First-principles data

| Compound | Space group | System | Method | Remark | Result | lab value |
|---|---|---|---|---|---|---|
| rhombohedral yttrium orthoaluminate | R-3c | - | DFT-r2SCAN | - | hull distance 26 meV/atom; cohesive energy (E_coh) 6.86 eV per atom; mass per unit volume 5.39 g/cm^3 | YAlO3 (Pnma): density = 5.37 g/cm³ (298 K, Ce-activated) |
| Ga5As3S3 | Pmm2 | As vacancy, site 1c at 0.5 0 0.26, in the growth that favours it most | r2SCAN with HSE06 band edges | further charges may be stable | formation energy E_f of the defect with charge +3 for a Fermi level at the top of the valence band 2.60 eV; formation energy E_f of the defect with charge +2 for a Fermi level at the top of the valence band 2.60 eV; formation energy E_f of the defect with charge +1 for a Fermi level at the top of the valence band 2.10 eV; formation energy E_f of the defect with charge 0 for a Fermi level at the top of the valence band 2.95 eV; formation energy E_f of the defect with charge -1 for a Fermi level at the top of the valence band 3.42 eV; formation energy E_f of the defect with charge -2 for a Fermi level at the top of the valence band 5.12 eV | - |
| orthorhombic Rb2PtS2 | Immm | temperature: 600 K | r2SCAN+rVV10 | - | phononic part of the thermal conductivity 1.9 W m⁻¹ K⁻¹; isotopically pure lattice thermal conductivity 1.9 W m⁻¹ K⁻¹; lattice thermal conductivity at a crystallite size of 100 nm 1.5 W m⁻¹ K⁻¹; thermal diffusivity α (lattice only) 1.2 mm²/s; constant-volume volumetric heat capacity ρc_v 1.58 MJ/(m³ K); heat-capacity-weighted anharmonic phonon linewidth as a percentage of frequency 4.3 | - |
| GeSiS | P63/mmc | - | r2SCAN+rVV10 | - | average volume per atom 21.6 A^3/atom | - |
| L12 TaCo3 | Pm-3m | - | OFR2 | - | mass per unit volume 12.84 g/cm^3; electronic DOS g(E_F) 0.67 per eV per atom | density = 12.25 g/cm³ (α, Cu3Au type, X-ray density, metastable phase, X-ray diffraction) |
| PbTi3O7(100)/CuGaSe2(110) | - | - | r2SCAN+rVV10 | - | work of separation 0.77 J/m^2; shortest nearest-neighbour distance across the interface 1.83 Å; dipole-induced potential shift at the interface -0.61 eV | - |
| tetragonal Mg2ZnN2 | I4/mmm | vacancy on the zinc sublattice | r2SCAN with HSE06 band edges | further charges may be stable | ZPL energy for electron capture by the +3 charge state 0.83 eV; relaxation energy for electron capture in charge state +3 0.27 eV; PL peak position for radiative electron capture by the +3 charge state 0.56 eV; emission FWHM at 300 K for electron capture in charge state +3 0.28 eV | - |
| (013)-oriented orthorhombic Y3C surface | Immm | terminated by half a plane of Y, with Y and C beneath | r2SCAN+rVV10 | - | work function 3.02 eV | - |
| interface between Rh(001) and Ga2O3(010) (β-gallia type) | - | - | r2SCAN+rVV10 with HSE06 band edges | - | barrier height Φ_Bn 1.25 eV | - |
| (121)-oriented triclinic In2Cr3F8 surface | P-1 | terminated by 4 F, with InCr beneath | r2SCAN+U+rVV10 | - | Cr magnetic moment (topmost sites, within atomic spheres) 2.97 μ_B | - |
| tetragonal Zr4CuZn | P4/mmm | - | DFT-r2SCAN | - | unscreened free-carrier plasma energy ħω_p 3.69 eV; minimum unscreened plasma energy over polarizations 3.00 eV; energy of the lowest-lying plasmon 15.87 eV; quasi-static Q_LSPR (−ε_1/ε_2) at 633 nm 0.03; solar-weighted absorptance of an optically thick sample 40 %; daylight transmittance of a 10 nm film 20 % | - |
| hexagonal Zr6IrAs2 | P-62m | - | DFT-r2SCAN | - | 4d orbital population per Zr atom (occupied states) 3.1; normalized first moment of the occupied Zr 4d projected density of states about E_F -1.91 eV; 5d orbital population per Ir atom (occupied states) 7.8; normalized first moment of the occupied Ir 5d projected density of states about E_F -3.48 eV; 4s orbital population per As atom (occupied states) 1.5; normalized first moment of the occupied As 4s projected density of states about E_F -11.62 eV | - |